- CoAlF5 in Immm: MACE-MPA-0 (machine-learned potential) unit cell volume 167.9 Å³, number of atoms in the cell 14, volume per atom 11.99 Å³
- intermetallic TiCuAl₂ in P6̄m2, #187: r2SCAN meta-GGA volume of the conventional unit cell (4 atoms) 59.27 Å³, volume per atom 14.82 Å³
- Ge₅Si in P3m1, #156: GFN1-xTB (tight binding) unit-cell volume 143.7 Å³, number of formula units Z 1
- zinc zirconium niobium oxide (ZnZrNb₂O₈) in P2, #3: r2SCAN+rVV10 unit cell volume (12 atoms) 138.5 Å³, volume per atom 11.54 Å³
- Ag₂ZnSiS₄ in I4̄, #82: SevenNet-l3i5 (machine-learned potential) unit cell volume (16 atoms) 342.1 Å³
- Cd₂Zr₂P₃Cl₃ in C2/m, #12: PET-OMAD-S+D3(BJ) (machine-learned potential) cell volume (20 atoms) 419.5 Å³
- Mg₂TeSe in P4̄m2, #115: PET-MAD-S 1.6 (machine-learned potential) unit-cell volume 119.4 Å³, number of atoms in the cell 4
- intermetallic LiIn₃ in I4/mmm, #139: OFR2 unit cell volume 178.9 Å³, number of formula units Z 2, volume per atom 22.36 Å³
- intermetallic TaRh₂Al in P4/mmm, #123: vdW-DF3-opt1 unit cell volume 57.45 Å³, number of formula units Z 1
- cesium vanadium nitride (CsVN₂) in I4₁/amd, #141: OFR2 cell volume 286.3 Å³, number of formula units Z 4
- TbAlTeO₆ in P312, #149: r2SCAN meta-GGA volume of the unit cell (9 atoms) 107.5 Å³, volume per atom 11.95 Å³
- intermetallic Hf₅Mo₄ in P3̄m1, #164: HISS volume of the conventional unit cell 170.7 Å³, number of atoms in the cell 9
- germanium dioxide in R32, #155: DFT-LDA cell volume V (hexagonal axes) 486.0 Å³, number of formula units Z 9
- carbon tetrafluoride in Fdd2, #43: PET-MAD-S 1.6+D3(BJ) (machine-learned potential) unit cell volume 495.1 Å³, number of atoms in the cell 40, volume per atom 12.38 Å³
- magnesium hafnium hydride (MgHfH₄) in R3̄m, #166: r2SCAN meta-GGA unit cell volume (hexagonal axes) 310.3 Å³, number of atoms in the cell 36
- cubic rubidium nickel fluoride: DFT (PBEsol) unit cell volume 65.92 Å³, number of atoms in the cell 5
- lutetium bismuth selenide (LuBiSe₃) in Pnma, #62: r2SCAN+rVV10 cell volume V 513.2 Å³, number of formula units Z 4
- RbMo2SbO8 in P2/c: r2SCAN meta-GGA unit cell volume (Z = 2) 399.1 Å³
- CaZnCr4S8 in F-43m: DFT (PBE) cell volume 1095 Å³, number of atoms in the cell 56
- La3BiO3 in C2/m: DFT (PBEsol) unit cell volume 611.7 Å³, number of atoms in the cell 28
- titanium molybdenum aluminum carbide (Ti₆MoAlC₄) in P6̄m2, #187: HSE06 hybrid DFT unit-cell volume (Z = 1) 148.5 Å³
- DySnPBr in R3m: rVV10 cell volume V (hexagonal axes, Z = 3) 348.3 Å³
- HfTiO4 in P-421m: DFT-LDA unit cell volume 133.1 Å³, number of atoms in the cell 12, volume per atom 11.09 Å³
- Pb₄Hg₂Se₅Te in P3̄m1, #164: r2SCAN+SOC volume of the unit cell (12 atoms) 336.3 Å³
- AuInSTe in I2₁2₁2₁, #24: MACE-MPA-0+D3(BJ) (machine-learned potential) unit cell volume (16 atoms) 450.7 Å³, volume per atom 28.17 Å³
- magnesium cadmium sulfide (MgCd₃S₄) in R3m, #160: MS1 cell volume (hexagonal axes) 600.4 Å³, number of atoms in the cell 24, volume per atom 25.02 Å³
- CsBr3 in P-1: r2SCAN meta-GGA unit cell volume 384.9 Å³, number of atoms in the cell 8, volume per atom 48.12 Å³
- indium gallium arsenide (InGa₂As₃) in Cmc2₁, #36: SevenNet-l3i5 (machine-learned potential) unit cell volume 616.5 Å³, number of atoms in the cell 24, volume per atom 25.69 Å³
- Fe₆AlPN₂ in I4̄2m, #121: DFT (PBE) unit cell volume 203.9 Å³, number of formula units Z 2
- intermetallic BaSr₂Hg₃ in P3̄m1, #164: DFT-LDA unit cell volume 179.9 Å³, number of formula units Z 1
- hafnium titanium carbide (HfTiC) in R3m, #160: PET-OMAD-S (machine-learned potential) unit cell volume (hexagonal axes) 130.8 Å³, number of atoms in the cell 9
- lead metastannate in R3̄, #148: DFT (PBEsol) cell volume V (hexagonal axes) 494.4 Å³, number of atoms in the cell 30